Formula  Space group  Theory  Real permittivity ε′ at 633 nm  Imaginary part of the dielectric constant at a wavelength of 633 nm
La3Pt4Ga7  C2/m  DFT (r2SCAN)  -8.0  21
DyCu2In  Fm-3m  DFT (r2SCAN)  2.5  15
tetragonal K2Ga2Sn  I4/mmm, tetragonal  DFT (r2SCAN)  15  19
Ta3Cu3N  Fd-3m  DFT (r2SCAN)  -0.01  18